[r²SCAN] ordered AlP0.4Sb0.6 in R3m: average electron effective mass = 0.18 mₑ
[r²SCAN] Sr2Pt2Si in C2/c: resistivity–mean free path product along the worst axis = 72.7 ×10⁻¹⁶ Ω m²
[r²SCAN] magnesiotaaffeite-2N'2S (Mg3BeAl8O16): conduction-band density-of-states effective mass = 0.41 mₑ, effective density of states for electrons at T = 300 K = 6.6e+18 cm⁻³, CB1–CB2 separation = 0.36 eV, effective mass of holes = 6.6 mₑ, hole DOS mass mdh = 13 mₑ, VB effective density of states at 300 K = 1.1e+21 cm⁻³
[r²SCAN] Ca5Pd2Si in I4/mcm (remark: metallic, and in good metals electrons carry most of the heat): Pugh's ductility index (B/G) = 2.06, longitudinal acoustic velocity = 4.48 km/s, speed of sound (transverse waves) = 2.43 km/s, average sound speed v_avg = 2.71 km/s, Debye characteristic temperature = 271 K, amorphous limit of the lattice thermal conductivity = 0.59 W/m·K
[r²SCAN+U] RbIn2PuI6 in R3: net magnetic moment μ = 0.50 μ_B/atom
[HSE] YTeF in P63/mmc: atomic volume = 24.5 Å3/atom
[r²SCAN+rVV10] CsCu2I2Cl in P2_1/m: energy above the convex hull = 7 meV atom⁻¹, cohesive energy = 3.11 eV atom⁻¹, ρ = 4.99 g/cm^3, formation energy with SOC = -0.894 eV atom⁻¹
[r²SCAN] Sr2GaCmO5 in Fmmm: energy above the convex hull = 11 meV atom⁻¹, cohesive energy = 5.63 eV atom⁻¹, ρ = 7.45 g/cm^3, total moment μ_tot = 0.00 μB per formula unit, formation energy with SOC = -2.912 eV atom⁻¹
[r²SCAN] ThTa3Ni2 in P6/mmm: lattice mismatch strain on GaN(0001) (best symmetry-preserving match) = 5.6 %, area of the smallest interface cell matching the GaN(0001) substrate to within 2% = 132 Å², lattice mismatch strain with GaN(0001) for the best simple match that retains symmetry = 5.6 %, misfit strain for the best simple lattice match to GaN(0001) = 5.6 %
[r²SCAN+rVV10] monoclinic HfO2 (111) on AlInAs2 (100) [zincblende (110)]: work of separation = 1.15 J m⁻², smallest cross-interface atomic separation = 1.83 angstrom, interface dipole = -1.02 eV
[DFT-LDA] Ni2AgSb in Fm-3m: atomic volume = 13.8 Å3/atom
[HSE] filled skutterudite SrFe4P12: calculated band-gap energy = 0.00 eV
[r²SCAN+rVV10] K2HgPo in Fm-3m: energy above the convex hull = 0.0 meV atom⁻¹, cohesive energy = 2.07 eV atom⁻¹, ρ = 5.62 g/cm^3, formation energy with SOC = -0.758 eV atom⁻¹
[r²SCAN+rVV10] Cu3NbS4 (110) on GaAs (110): smallest cross-interface atomic separation = 2.30 angstrom
[r²SCAN] InAlSb2 in R3m, +1% biaxial strain in the (0001) plane: directional harmonic mean hole mass ⟨1/mh*⟩⁻¹ = 0.113 mₑ, E(ε) − E(0) = 2.130 meV atom⁻¹, direction-averaged in-plane stress σip (positive for tension) = 1.036 GPa
[HSE] RbInThCl6 in P-31c: calculated band-gap energy = 4.19 eV